First-principles data

Calculations on Ca3Hf2Te7 in I4/mmm with MACE-MPA-0 (machine-learned potential) yield a cell volume (Z = 2) of 821.0 Å³ and a volume per atom of 34.21 Å³.
Calculations on orthorhombic ScIrGa$_{2}$ in Cmcm with DFT (r2SCAN) yield a conventional cell volume of 267.4 Å³ and a number of formula units Z of 4.